Formula, Symmetry, Method, Result
YPt2Ge2, "P4/nmm, No. 129", PET-OMat-S (machine-learned potential), volume of the conventional unit cell 187.4 Å³; number of formula units Z 2
tetragonal HfH2, -, DFT-PBE, volume of the conventional unit cell 52.17 Å³; number of atoms in the cell 6; volume per atom 8.695 Å³